Simulation summary

compound, space group, system, functional, remark, midgap formation energy [eV]
brannerite-type V₂ZnO₆, -, "O self-interstitial (Oᵢ), under the most favorable growth conditions for the defect", r²SCAN with HSE06 band edges, -, 2.48
InScO₃, "R3̄, No. 148", "In monovacancy (V_In), under the most favorable growth conditions for the defect", r²SCAN with HSE06 band edges, further charges may be stable, 3.29
Ag2In2Te3S, C2, "Te vacancy, site 2a at 0 0.73 0, in the growth that favours it most", r²SCAN+rVV10 with HSE06 band edges, further charges may be stable, 1.70
Cu₂SiSe₃, "Cc, No. 9", "substitutional Al impurity at the Si site (Al_Si), under the most favorable growth conditions for the defect", r²SCAN with HSE06 band edges, -, -0.07
Mg₂BO₃F, "Pnma, No. 62", "substitutional Cl impurity at the O site (Cl_O), Wyckoff position 4c at (0.03, 0.25, 0.86), growth conditions giving the defect its lowest formation energy", r²SCAN with HSE06 band edges, -, 2.13
Ag2AlBSe4, I-4, "interstitial H, in the growth that favours it most", r²SCAN with HSE06 band edges, -, 1.34
Ba₂CaB₂O₆, "C2/m, No. 12", "substitutional Si impurity at the B site (Si_B), under the most favorable growth conditions for the defect", r²SCAN with HSE06 band edges, -, 1.61
Ge₃TeSe₂, "P3m1, No. 156", "substitutional F impurity at the Te site (F_Te), under the most favorable growth conditions for the defect", r²SCAN+rVV10 with HSE06 band edges, -, 1.49